ordered CdBeS₁.₅Se₀.₅ in Pmm2, No. 25; mBJ; calculated smallest direct gap: 2.868 eV
Pb3 S1 Se2 in P-3m1, No. 164; WC; calculated smallest direct gap: 0.291 eV
F2 H1 Li3 in P-3m1, No. 164; r2SCAN meta-GGA; calculated smallest direct gap: 6.359 eV
Zn3SnSe4 in I-42m; HSE06 hybrid DFT; calculated smallest direct gap: 2.137 eV